Computed values

[r²SCAN] FeCo10B3 (space group Cmc2_1): shear modulus G = 90 GPa, Young's modulus (Y) = 239 GPa
[HSE06] Sr4Cu6F19 (space group I23): largest magnitude of the magnetisation integrated over one Cu-centred atomic sphere = 0.70 μ_B
[r²SCAN] melt-quenched amorphous HfO2, carbon in an interstitial position (C_i), mean of the sampled sites, Fermi energy at the valence band edge, relative to graphitic carbon (remark: the same calculation in HSE06 failed its lab check; a learned potential made the glass): E_f (q = +4) = -5.30 eV, E_f (q = +3) = -2.41 eV, E_f (q = +2) = -1.21 eV, E_f (q = +1) = 1.70 eV, E_f (q = 0) = 4.59 eV, E_f (q = -1) = 7.45 eV
[r²SCAN] Zr2CrSi2 (space group C2/m): elastic stiffness constant C11 = 229 GPa, elastic stiffness constant C12 = 100 GPa, elastic stiffness constant C13 = 69.7 GPa, elastic stiffness constant C22 = 228 GPa, elastic stiffness constant C23 = 87.0 GPa, elastic stiffness constant C33 = 278 GPa
[r²SCAN+rVV10] CePrGeBr2 (space group P3m1): Ge 4s orbital occupancy per atom = 1.4, normalized first moment of the occupied Ge 4s projected density of states about the VBM = -7.42 eV, Ge 4p orbital occupancy per atom = 3.1, normalized first moment of the occupied Ge 4p projected density of states about the VBM = -1.09 eV, Br 4p orbital occupancy per atom = 5.3, normalized first moment of the occupied Br 4p projected density of states about the VBM = -4.32 eV
[r²SCAN+rVV10] amorphous As17Ge16Se67 (remark: a learned potential made the glass; this method failed its lab check; its conductivities tend to be low): Allen-Feldman thermal conductivity at 300 K = 0.142 W m-1 K-1, thermal diffusivity κ/(ρc) at 300 K = 0.109 mm²/s
[r²SCAN+U shifted to the HSE06 gap] Rb3Ce(BO3)2 (space group P-3m1): ordinary-ray index of refraction at a wavelength of 589 nm = 1.67, n (E ∥ c, λ = 589 nm) = 1.63
[r²SCAN+rVV10] Pmn2_1 WTe2(001) deposited on Pnnm FeAs2(101): smallest cross-interface atomic separation = 2.56 Å, potential step due to the interface dipole = -0.0314 eV
[r²SCAN] Cu2AuSiS4 (space group I-42m): main component Vzz of the EFG tensor at S = 7.96 ×10²¹ V/m², S-site field-gradient asymmetry parameter = 0.65, unsigned quadrupole coupling constant (QCC) of S = 13.4 MHz, S NQR frequency ν_NQR (highest line) = 7.12 MHz
[rev-vdW-DF2] FePdSe4 (space group C2/m), ↑↑ spin arrangement: volume per atom = 19 Å3/atom
[r²SCAN] ScFe6Ga6 (space group Immm): NN Fe–Fe separation = 2.48 Å, shortest Fe–Ga distance = 2.53 Å, shortest Sc–Ga distance = 2.77 Å
[r²SCAN+U] Fe(PO4)F (space group C2/c): magnetic moment per atom = 0.0 Bohr magnetons per atom
[r²SCAN] Rb4ZnGa12Sb4P6 (space group I-43m): density = 4.94 g/cm^3, energy relative to competing phases = 45 meV/atom, energy of cohesion = 2.96 eV per atom
[r²SCAN with HSE06 band edges] Zn3BeSe4 (space group I-42m), selenium vacancy (V_Se), under the most favorable growth conditions for the defect: charge-state +2 formation energy (EF at the VB maximum) = -0.48 eV, charge-state +1 formation energy (EF at the VB maximum) = 1.21 eV, charge-state 0 formation energy (EF at the VB maximum) = 2.02 eV, charge-state -1 formation energy (EF at the VB maximum) = 4.69 eV, charge-state -2 formation energy (EF at the VB maximum) = 7.17 eV, charge-state -3 formation energy (EF at the VB maximum) = 10.86 eV
[r²SCAN] Ga2Al2N3P (space group Cm) (remark: doubtful: the gap is so narrow that the bands may be crossed or inverted): computed energy band gap = 0.1 eV
[MACE-MPA-0 (machine-learned potential)] Sr2TlInBr5Cl (space group P1): volume per atom = 40 Å3/atom
[r²SCAN+rVV10] melt-quenched amorphous SiBaON (31.3 at.% Si, 10.4 at.% Ba, 28.5 at.% O and 29.7 at.% N) (remark: a learned potential made the glass): density = 3.65 g/cm^3
[r²SCAN+rVV10] Mg(0001)/WB(112) (α-MoB type): interfacial work of separation = 2.32 J/m², W_adh (upper limit 2 × metal surface energy) = 1.33 J/m², Young's contact angle = 0 °, film–substrate separation = 2.07 Å
[r²SCAN+rVV10] Ba4PdCu (space group P2/m): electron population outside the atomic regions per formula unit = 0.05
[PBEsol] FeRuSi4 (space group Pmma), m/n superlattice, m = 2, n = 2: N(E) within ~0.4 eV of EF = 0.358 states/eV per atom
[HSE06] calcium metastannate (space group Pnma), aluminum atom occupying a tin lattice site (Al_Sn): (+2/-1) charge transition level above the VBM = 1.07 eV, (+2/-1) charge transition level below the CBM = 3.12 eV
[r²SCAN] ScCo2NiB (space group P4/mmm): main component Vzz of the EFG tensor at Sc = -1.10 ×10²¹ V/m², Sc-site field-gradient asymmetry parameter = 0.00, unsigned quadrupole coupling constant (QCC) of Sc = 5.86 MHz, Sc NQR frequency ν_NQR (highest line) = 1.26 MHz, main component Vzz of the EFG tensor at Co = -4.91 ×10²¹ V/m², Co-site field-gradient asymmetry parameter = 0.11
[r²SCAN+U] NiCm2SnO6 (space group P2_1/c): formation energy relative to the convex hull = 24 meV/atom, density = 10.18 g/cm^3, total moment μ_tot = 0.00 μB per formula unit, spin-orbit-corrected formation energy per atom = -2.642 eV per atom
[r²SCAN] Ca2SnGe2 (space group P4/mbm): volume per atom = 25 Å3/atom